Calculated properties

* Ca5ZnO6 [C2/m, no. 12], Zn self-interstitial: r2SCAN with HSE06 band edges (remark: further charges may be stable) emission bandwidth at 300 K for hole capture by a center of charge +1 0.71 eV
* Ba3MnSn2O9(10-10) slab [P-3m1, no. 164], outermost layer half a plane of O, subsurface BaSnO, 2 O and BaSnO, from the bulk band edges: HSE06 hybrid DFT surface electron affinity χ 5.24 eV
* Rb2ZrW3O12 [C2]: HSE06 hybrid DFT calculated band-gap energy 4.41 eV
* ScAlN2 [Pmc2_1, no. 26], at 300 K: r2SCAN meta-GGA lattice thermal conductivity along the a axis 65 W/(m K), LTC along the b-axis 41 W/(m K), κ_L along c 59 W/(m K)